First-principles data

According to DFT (r2SCAN), La3FeAl3Si2 (P-62m) has a 5d-projected local density of states at the Fermi level per eV per lanthanum atom of 0.34, a 4f-projected local density of states at the Fermi level per eV per lanthanum atom of 0.035, a 3d-projected local density of states at the Fermi level per eV per iron atom of 0.96, a 3p-projected local density of states at the Fermi level per eV per aluminum atom of 0.10 and a 3p-projected local density of states at the Fermi level per eV per silicon atom of 0.13. At the r2SCAN+rVV10 level, Na2Se (110) on Lu2Ti2O7 (110) shows an interface separation energy of 0.753 J/m2, a shortest distance across the interface of 2.26 Å and an interface dipole Δ of 0.304 eV. According to HSE06 with spin–orbit coupling, hole carriers in In2Se2S (C2/m) has a thermoelectric power at 600 K and a carrier density of 1e+18 cm⁻³ of 719 uV/K, a thermoelectric power at 600 K and a carrier density of 1e+19 cm⁻³ of 521 uV/K, a thermoelectric power at 600 K and a carrier density of 1e+20 cm⁻³ of 322 uV/K and a thermoelectric power at 600 K and a carrier density of 1e+21 cm⁻³ of 128 uV/K. According to r2SCAN+rVV10, PdVTe5 (Cmcm) has a closest Pd–Te contact distance of 2.68 Å and a closest V–Te contact distance of 2.75 Å. At the linear response in r2SCAN level, ScZrTc4 (P-3m1) (spin-orbit: if heavy) shows an EPC constant λ of 1.24. According to r2SCAN+rVV10 with HSE06 band edges, cubic ZnS (110)/MgSiN2 (010) has a valence band lineup (ZnS measured from MgSiN2) of 0.46 eV and a conduction band lineup (ZnS measured from MgSiN2) of -1.73 eV. According to hybrid DFT (HSE06), In2AlGaSe4 (I-42m) has an average DOS within approximately ±0.2 eV of the Fermi level of 0.067 states/eV per atom. According to DFT (r2SCAN), Pt12In3Sb (P4/mmm) has a reflectivity at 450 nm of 60 %, a reflectivity at 550 nm of 62 %, a reflectivity at 633 nm of 65 % and a reflectivity at 650 nm of 65 %.